First-principles data

## hexagonal ZrFe6Ge6(10-11) slab [P6/mmm], thickness t = 3.8 Å
PBEsol+DMFT results
remark: not the ground state
electronic specific-heat coefficient γ: 210.5 mJ/(mol K²)

## tetragonal ZrNiSi [P4/nmm]
PBEsol+DMFT results
electronic specific-heat coefficient γ: 4.608 mJ/(mol K²)

## cubic TiRhPdGa [F-43m], fixed MnRhPdGa cell
PBEsol+DMFT results
electronic specific-heat coefficient γ: 9.016 mJ/(mol K²)

## monoclinic CrMoIr2 [P2/m], fixed CrFeIr2 cell
PBEsol+DMFT results
electronic specific-heat coefficient γ: 7.928 mJ/(mol K²)

## VPt2Si3 [P-4m2]
PBEsol+DMFT results
electronic specific-heat coefficient γ: 35.250 mJ/(mol K²)

## TiGaSi [Cmcm], +1.2% biaxial strain in the (001) plane
PBEsol+DMFT results
electronic specific-heat coefficient γ: 4.149 mJ/(mol K²)

## Nd2CuO4 [I4/mmm], at 4.5 GPa
PBEsol+DMFT results
electronic specific-heat coefficient γ: 3.010 mJ/(mol K²)

## tetragonal PtNi8 [I4/mmm]
PBEsol+DMFT results
electronic specific-heat coefficient γ: 169.74 mJ/(mol K²)